indium phosphide, tin diffusing interstitially, q = +2 | HSE06 | migration energy (Em) for three-dimensional transport 0.96 eV
4H-silicon carbide, hydrogen diffusing interstitially, q = +1 | RPA+ on r²SCAN's orbitals (remark: this method missed its lab check) | migration energy within the (0 0 1) plane 0.59 eV
rock-salt rubidium fluoride, fluorine diffusion via vacancies, q = +1 | RPA+ on r²SCAN's orbitals | migration barrier for the shortest hop (3.99 Å) 0.65 eV
zircon-type hafnium silicate, aluminum diffusing interstitially, q = +1 | HSE06 (remark: this method missed its lab check) | migration energy barrier for 3D percolation 1.82 eV
La3IrO7 (Cmcm, No. 63), lanthanum diffusion via vacancies, ion charge: 3, path: the easiest | HSE06 on a learned potential's paths | migration barrier Em 1.25 eV
ordered zinc-blende SiGe, zinc diffusing interstitially, q = 0 | RPA+ on HSE06's orbitals (remark: HSE06's gap at that k-point is only 0.38 eV in one structure, and the RPA is unsure at small gaps; The program warned of gap_may_close) | migration energy barrier for 3D percolation 1.03 eV
aluminum arsenide, titanium diffusing interstitially, q = +1, unpaired electrons: 3 | r²SCAN | migration energy (Em) for three-dimensional transport 1.96 eV
anti-K2NiF4-type Ca4Bi2O, calcium diffusion via vacancies, ion charge: 2, path: the easiest | r²SCAN+rVV10 on a learned potential's paths | migration barrier Em 0.96 eV